Ni₂AuIn₄ [R3̄m] was studied in PET-OMat-S (machine-learned potential), where its unit cell volume (hexagonal axes) equals 428.3 Å³ and its number of formula units Z equals 3.
Cs₂CoGaO₄ [P1] was studied in r²SCAN+rVV10, where its volume of the unit cell (16 atoms) equals 280.6 Å³.
Within PET-OMAD-S (machine-learned potential), BaMg₂CuIn [Fmm2] is found to have a unit cell volume of 521.4 Å³ and a number of formula units Z of 4.
CsCl-type LuIr was studied in LDA, where its cell volume V equals 35.36 Å³ and its number of atoms in the cell equals 2.
AgAu₂ [C2/m] was studied in r2SCAN, where its unit cell volume equals 209.1 Å³, its number of formula units Z equals 4 and its volume per atom equals 17.42 Å³.
marcasite-type FeSe2 [Pnnm] was studied in r2SCAN, where its unit cell volume (Z = 2) equals 98.70 Å³ and its volume per atom equals 16.45 Å³.
Within r²SCAN+D4, WTe2 [Pnma] is found to have a unit cell volume of 318.7 Å³ and a number of atoms in the cell of 12.
Within PBEsol, cubic Rb3Bi [Fm-3m] is found to have a unit cell volume (16 atoms) of 708.4 Å³.